{"compound": "Ca2BiNiO6 (calcium bismuth nickel oxide)", "space_group": "P2_1/m", "method": "r2SCAN+U", "shear modulus [GPa]": 50.7, "Young's modulus [GPa]": 135, "Poisson ratio": 0.33, "density [g/cm³]": 6.03, "hydrostatic bulk modulus [GPa]": 130, "universal anisotropy index": 1.1}
{"compound": "ZnMoO4 (zinc molybdenum oxide)", "space_group": "P2/c", "system": "substitutional silver on the zinc site, 1 in 4", "method": "DFT (r2SCAN)", "lattice constant a [Å]": 4.738, "lattice constant b [Å]": 5.866, "lattice constant c [Å]": 4.882, "mean distance from the doped site to its 6 nearest neighbours [Å]": 2.218, "change in volume per atom [%]": 3.749}
{"compound": "BaSnO3 (barium tin oxide)", "space_group": "Pnma", "method": "DFT (r2SCAN)", "field gradient Vzz (Ba) [×10²¹ V/m²]": -7.10, "field gradient's asymmetry (Ba)": 0.92, "quadrupole coupling size (Ba) [MHz]": 40.5, "highest NQR line (Ba) [MHz]": 23.0, "field gradient Vzz (Sn) [×10²¹ V/m²]": -21.9, "field gradient's asymmetry (Sn)": 0.56}
{"compound": "Sr-Pd-Ga compound Sr2PdGa7", "space_group": "P-4m2", "method": "DFT (r2SCAN)", "interband ε2 (0.5 eV)": 52, "interband ε2 (0.75 eV)": 45, "interband ε2 (1 eV)": 23, "interband ε2 (1.25 eV)": 19, "interband ε2 (1.5 eV)": 16, "interband ε2 (2 eV)": 26}
{"compound": "C14H12CdN8S2", "space_group": "P-1", "method": "hybrid DFT (HSE06)", "calculated band gap [eV]": 3.0}
{"compound": "bixbyite Y2O3", "system": "complex formed by an interstitial hydrogen atom and the oxygen vacancy", "method": "hybrid DFT (HSE06)", "net spin moment (charge +3) [μB]": 0, "net spin moment (charge -1) [μB]": 0, "net spin moment (charge -2) [μB]": 1}
{"compound": "AgMgVO4", "space_group": "Pnma", "system": "O vacancy, site 4c at 0.38 0.25 0.71, in equilibrium with the phases into which the crystal would decompose", "method": "r2SCAN with HSE06 band edges", "remark": "further charges may be stable", "formation energy with Fermi level at valence band top (charge 0) [eV]": 3.61, "formation energy with Fermi level at valence band top (charge -1) [eV]": 6.89, "formation energy with Fermi level at valence band top (charge -2) [eV]": 11.51}
{"compound": "BaCaZnP2 (barium calcium zinc phosphide)", "space_group": "Cmc2_1", "method": "r2SCAN + spin-orbit coupling", "remark": "The undoped crystal's own electrons and holes change the coefficient by 10 μV/K or more up to 10¹⁸ per cm³ at 900 K, and the second set's often at heavier doping and lower temperature too. Those values hang on the gap, and on giving electrons and holes the same relaxation time. r2SCAN usually makes a gap too narrow. HSE06 gives these bands a gap of 1.18 eV", "undoped Seebeck coefficient (a, 600 K) [μV/K]": -503, "undoped Seebeck coefficient (a, 900 K) [μV/K]": -356, "undoped Seebeck coefficient (b, 600 K) [μV/K]": -243, "undoped Seebeck coefficient (b, 900 K) [μV/K]": -116, "undoped Seebeck coefficient (c, 600 K) [μV/K]": 367, "undoped Seebeck coefficient (c, 900 K) [μV/K]": 267}
{"compound": "Ba10YBi9O30 (barium yttrium bismuth oxide)", "space_group": "P-1", "method": "DFT (r2SCAN)", "electron density of states mass [m_e]": 1.6, "effective density of conduction states at 300 K [per cm³]": 4.9e+19, "distance to the next conduction band [eV]": 0.18, "hole mass [m_e]": 0.84, "hole density of states mass [m_e]": 1.7, "effective density of valence states at 300 K [per cm³]": 5.4e+19}
{"compound": "CaTiVO5 (calcium titanium vanadium oxide)", "space_group": "C2/c", "method": "r2SCAN+U", "effective density of valence states at 300 K [per cm³]": 6.9e+19, "distance to the next valence band of its spin [eV]": 0.30, "distance to the valence top of the other spin [eV]": 2.55}
{"compound": "AlP2O6F", "space_group": "C2/c", "method": "r2SCAN shifted to the HSE06 gap", "refractive index at long wavelengths": 1.52, "electronic permittivity": 2.32, "refractive index at 589 nm": 1.53, "birefringence at long wavelengths": 0.033, "birefringence at 589 nm": 0.035, "Abbe number": 92}
{"compound": "TlSe-type InGaSe2", "space_group": "I4/mcm", "system": "Sn substituting for Ga, 1 in 8", "method": "PET-OMAD-S (machine-learned potential)", "substitution energy [eV]": 1.2}
{"compound": "LaVOTe2", "space_group": "C2/m", "method": "r2SCAN+rVV10", "net magnetic moment [μB per atom]": 0.4}
{"compound": "BaMg3(CO3)4", "space_group": "R32", "system": "O vacancy, site 18f at 0.01 0.22 0.2", "method": "DD-RSH-CAM", "remark": "further charges may be stable", "transition level above valence band (+2/0) [eV]": 4.76, "transition level below conduction band (+2/0) [eV]": 5.06, "transition level above valence band (0/-1) [eV]": 7.63, "transition level below conduction band (0/-1) [eV]": 2.19}
{"compound": "Pt2TiS6 (platinum titanium sulfide)", "space_group": "C2/m", "method": "r2SCAN+rVV10", "electron mass within layers [m_e]": 0.49, "electron density of states mass [m_e]": 2.3, "effective density of conduction states at 300 K [per cm³]": 8.7e+19, "distance to the next conduction band [eV]": 0.34, "hole mass [m_e]": 1.4, "hole mass within layers [m_e]": 1.1}
{"compound": "Ba6Bi2ON", "space_group": "Fm-3m", "method": "r2SCAN+rVV10", "absorption of a small sphere in water (400 to 700 nm) [μm²/μm³]": 8.6, "absorption of a small sphere in water (700 to 1350 nm) [μm²/μm³]": 8.9}
{"compound": "ScSe (100) on a TiP2S6 (100) substrate", "method": "r2SCAN+rVV10", "shortest distance across [Å]": 2.45, "interface dipole [eV]": -2.00}
{"compound": "Ca-Ag-Ga compound CaAgGa3", "space_group": "I4mm", "method": "DFT (r2SCAN)", "formation energy [eV per atom]": -0.4}
{"compound": "Sb2S3", "system": "2D sheet, +1.6% uniaxial strain along a shortest lattice vector", "method": "TPSS", "calculated smallest direct gap [eV]": 1.482}
{"compound": "Ca-Ag-Zn compound CaAg4Zn8", "space_group": "I4/mmm", "method": "DFT (r2SCAN)", "shear modulus [GPa]": 23.6, "Young's modulus [GPa]": 64.6, "Poisson ratio": 0.37, "density [g/cm³]": 7.51, "hydrostatic bulk modulus [GPa]": 83.0, "universal anisotropy index": 1.2}
{"compound": "La3Ge2Si4", "space_group": "C2/m", "method": "DFT (r2SCAN)", "states at the Fermi level [per eV per atom]": 0.55}
{"compound": "scrutinyite (PbO2)", "method": "DFT (r2SCAN)", "shear modulus [GPa]": 46, "Young's modulus [GPa]": 123}
{"compound": "Ti3Po2O10", "space_group": "P1", "method": "DFT (r2SCAN)", "remark": "without LO-TO splitting", "highest zone-center phonon frequency [cm⁻¹]": 716}
{"compound": "CrH2P3O10", "space_group": "P2_1/c", "method": "r2SCAN+U", "hole mass (along b) [m_e]": 5.9, "hole mass (at 14° from the normal to the bc plane) [m_e]": 26}